DFT results

- Y3SnTe2 (space group No. 15): r²SCAN volume of the conventional unit cell 716.4 Å³, number of atoms in the cell 24
- ordered InP0.4As0.2Sb0.4 (space group No. 119): PBEsol volume of the conventional unit cell (20 atoms) 588.6 Å³
- Li8HfO6 (space group No. 148): PBEsol volume of the conventional unit cell (hexagonal axes) 393.8 Å³, number of formula units Z 3
- ordered SrSb1.5As0.5P (space group No. 1): PBEsol volume of the conventional unit cell 220.5 Å³, number of atoms in the cell 8
- GeSb2Te4 (space group R3m): optB86b-vdW volume of the conventional unit cell (hexagonal axes, Z = 3) 663.4 Å³
- ordered Nb0.5Ta0.5VSe4 (space group No. 2): PET-OMat-S (machine-learned potential) volume of the conventional unit cell 256.7 Å³, number of atoms in the cell 12
- GdRu2Si2 (space group No. 139): r²SCAN volume of the conventional unit cell (Z = 2) 167.4 Å³, volume per atom 16.74 Å³
- CaNiSb (space group I41md): PBE volume of the conventional unit cell 827.6 Å³, number of formula units Z 12, volume per atom 22.99 Å³
- Ti2Cu3 (space group I4/mmm): MACE-MPA-0 (machine-learned potential) volume of the conventional unit cell (10 atoms) 140.6 Å³
- ZrTaC2 (space group C2/m): MACE-MPA-0 (machine-learned potential) volume of the conventional unit cell (Z = 4) 192.5 Å³
- low-temperature 2H-barium manganite: PBEsol volume of the conventional unit cell (Z = 6) 409.6 Å³, volume per atom 13.65 Å³
- Ga3Se2S (space group No. 71): r²SCAN volume of the conventional unit cell (12 atoms) 235.8 Å³, volume per atom 19.65 Å³